First-principles data

According to DFT (r2SCAN), CrNi on amorphous HfSiO4 (remark: a learned potential made the glass; this method failed a lab check: effective work function on HfO₂) has an effective work function of the metal on the dielectric of 4.534 eV.
According to DFT (r2SCAN), the crystalline W3HfN4/a-Al2O3 interface, interfacial oxygen 4.5 nm⁻² (remark: a learned potential made the glass; this method failed its lab check) has an effective work function of the metal on the dielectric of 5.082 eV.
According to DFT (r2SCAN), the crystalline AlTa/a-Al2O3 interface (remark: a learned potential made the glass; this method failed its lab check) has an effective work function of the metal on the dielectric of 3.782 eV.
According to DFT (r2SCAN), Ca3Ir on amorphous HfO2 (remark: a learned potential made the glass; this method failed a lab check: effective work function on HfO₂) has an effective work function of the metal on the dielectric of 3.22 eV.
At the DFT (r2SCAN) level, the Sr3Ti/a-HfO2 interface (remark: a learned potential made the glass; this method failed a lab check: effective work function on HfO₂) shows an effective work function of the metal on the dielectric of 3.309 eV.
At the DFT (r2SCAN) level, crystalline Ti3HfC4 on amorphous ZrO2 (remark: a learned potential made the glass; this method failed its lab check) shows an effective work function of the metal on the dielectric of 4.573 eV.
At the DFT (r2SCAN) level, the crystalline Re3Zr/a-ZrO2 interface (remark: a learned potential made the glass; this method failed its lab check) shows an effective work function of the metal on the dielectric of 3.797 eV.
At the DFT (r2SCAN) level, largely disordered TiZn on amorphous ZrO2 (remark: a learned potential made the glass; this method failed its lab check) shows an effective work function of the metal on the dielectric of 3.703 eV.
At the DFT (r2SCAN) level, MoTl on amorphous Al2O3 (remark: a learned potential made the glass; this method failed a lab check: effective work function on HfO₂) shows an effective work function of the metal on the dielectric of 3.963 eV.
According to DFT (r2SCAN), the crystalline TaZrC2/a-HfO2 interface (remark: a learned potential made the glass; this method failed its lab check) has an effective work function of the metal on the dielectric of 3.877 eV.
At the DFT (r2SCAN) level, Ni3Ta on amorphous ZrO2 (remark: a learned potential made the glass; this method failed a lab check: effective work function on HfO₂) shows an effective work function of the metal on the dielectric of 4.257 eV.
At the DFT (r2SCAN) level, the crystalline MoN/a-ZrO2 interface, interfacial oxygen 7 nm⁻² (remark: a learned potential made the glass; this method failed its lab check) shows an effective work function of the metal on the dielectric of 5.426 eV.
At the DFT (r2SCAN) level, the Co3Ni/a-SiO2 interface (remark: a learned potential made the glass) shows an effective work function of the metal on the dielectric of 4.193 eV, a metal work function after separation from the dielectric of 4.462 eV and an unrelaxed work of adhesion of 0.792 J m-2.
According to DFT (r2SCAN), the Co3Pt/a-ZrO2 interface (remark: a learned potential made the glass; this method failed a lab check: effective work function on HfO₂) has an effective work function of the metal on the dielectric of 4.525 eV.
According to DFT (r2SCAN), the crystalline HfTi/a-ZrO2 interface, interfacial oxygen 4.5 nm⁻² (remark: a learned potential made the glass; this method failed its lab check) has an effective work function of the metal on the dielectric of 3.638 eV.
According to DFT (r2SCAN), the NbNi/a-Al2O3 interface (remark: a learned potential made the glass; this method failed a lab check: effective work function on HfO₂) has an effective work function of the metal on the dielectric of 3.897 eV.
At the DFT (r2SCAN) level, the crystalline Nb3W/a-Al2O3 interface, interfacial oxygen 4.5 nm⁻² (remark: a learned potential made the glass; this method failed its lab check) shows an effective work function of the metal on the dielectric of 4.076 eV.
At the DFT (r2SCAN) level, Ru3W on amorphous Al2O3 (remark: a learned potential made the glass; this method failed a lab check: effective work function on HfO₂) shows an effective work function of the metal on the dielectric of 4.469 eV.
According to DFT (r2SCAN), the crystalline PtRu/a-HfO2 interface (remark: a learned potential made the glass; this method failed its lab check) has an effective work function of the metal on the dielectric of 5.001 eV.
At the DFT (r2SCAN) level, the crystalline Nb3Be/a-HfO2 interface (remark: a learned potential made the glass; this method failed its lab check) shows an effective work function of the metal on the dielectric of 3.785 eV.
At the DFT (r2SCAN) level, the W3Pd/a-Al2O3 interface (remark: a learned potential made the glass; this method failed a lab check: effective work function on HfO₂) shows an effective work function of the metal on the dielectric of 4.151 eV.
According to DFT (r2SCAN), the crystalline Ta3HfN4/a-HfO2 interface, interfacial oxygen 7 nm⁻² (remark: a learned potential made the glass; this method failed its lab check) has an effective work function of the metal on the dielectric of 4.724 eV.